* hexagonal InZr$_{4}$N$_{3}$ (space group P6$_{3}$/mmc, hexagonal): DFT (r2SCAN) ε$_{2}$ at 0.5 eV excluding the intraband (Drude) term 58, ε$_{2}$ at 0.75 eV excluding the intraband (Drude) term 51, ε$_{2}$ at 1 eV excluding the intraband (Drude) term 53, ε$_{2}$ at 1.25 eV excluding the intraband (Drude) term 46, ε$_{2}$ at 1.5 eV excluding the intraband (Drude) term 34, ε$_{2}$ at 2 eV excluding the intraband (Drude) term 25
* AlInAs$_{2}$(100) [P$\bar{4}$m2] [zincblende (110)]/Na$_{2}$HgO$_{2}$(110) [I4/mmm] interface: r²SCAN+rVV10 with HSE06 band edges VBO (AlInAs$_{2}$ relative to Na$_{2}$HgO$_{2}$) 2.95 eV, CBO (AlInAs$_{2}$ relative to Na$_{2}$HgO$_{2}$) 1.56 eV
* orthorhombic Rb$_{3}$IO$_{5}$ (space group Cmcm, orthorhombic): hybrid DFT (HSE06) calculated min. direct gap 3.90 eV, calculated band gap in the presence of spin-orbit coupling 3.91 eV, calculated direct band gap with SOC 3.91 eV
* Ruddlesden-Popper Sr3Fe2O6 (space group I4/mmm), at 300 K: r²SCAN+U median free path ℓ of the phonons that carry heat 23 nm, median speed of heat-carrying phonons 3.3 km s⁻¹, median τ of heat-carrying phonons 6.2 ps